With r²SCAN, we obtain for a dilute In impurity in hexagonal NbB₂ a solution energy of In relative to its pure element of 4.02 eV, a heat of solution of indium at its solubility limit of 4.02 eV and an In solute misfit volume ΔV of 4.3 Å^3.